{"formula": "LaPt2CuGa", "sg": "I-4m2, tetragonal", "xc": "DFT (r2SCAN)", "shear modulus [GPa]": 19.1, "E [GPa]": 54.5, "Poisson's ratio ν": 0.43, "volumetric mass density [g/cc]": 11.5, "bulk modulus of elasticity [GPa]": 124, "elastic anisotropy (universal index)": 1.0}